{"compound": "AtOTl3", "space_group": "P6_3/mmc", "method": "PBEsol", "remark": "without LO-TO splitting", "maximum zone-center phonon frequency (no LO-TO splitting) [cm^-1]": 314}